Calculated properties

DFT (LDA) predicts that Y3PS2 in Immm has a volume of 20.3 Å³/atom.